Computed values

- Mo6Fe7 (R-3m): r2SCAN resistivity times mean free path along worst axis 25.0 ×10⁻¹⁶ Ω m²
- Pd3In2Sb (Cmcm): r2SCAN resistivity times mean free path along worst axis 15.8 ×10⁻¹⁶ Ω m²
- Hf2CrRh (No. 123): r2SCAN resistivity times mean free path along worst axis 30.6 ×10⁻¹⁶ Ω m², spin polarisation of current -19 %
- Mg8Ag2Al (No. 44): r2SCAN resistivity times mean free path along worst axis 18.5 ×10⁻¹⁶ Ω m²
- BaAu2BiSb (No. 11): r²SCAN+rVV10 resistivity times mean free path along worst axis 55.0 ×10⁻¹⁶ Ω m²
- Mo3Cr2MnB4 (No. 38): r2SCAN resistivity times mean free path along worst axis 29.3 ×10⁻¹⁶ Ω m²
- Au3AlSn2 (No. 6): r2SCAN resistivity times mean free path along worst axis 13.7 ×10⁻¹⁶ Ω m²
- ZrRhAs (No. 62): r2SCAN resistivity times mean free path along worst axis 224 ×10⁻¹⁶ Ω m²
- La2Ag4Al5 (No. 69): r2SCAN resistivity times mean free path along worst axis 39.6 ×10⁻¹⁶ Ω m²
- Th2Ag (No. 140): r2SCAN resistivity times mean free path along worst axis 14.7 ×10⁻¹⁶ Ω m²
- BaCu2Al3 (No. 191): r2SCAN resistivity times mean free path along worst axis 16.8 ×10⁻¹⁶ Ω m²
- La3Mg3Ni2 (C2/m): r2SCAN resistivity times mean free path along worst axis 30.5 ×10⁻¹⁶ Ω m²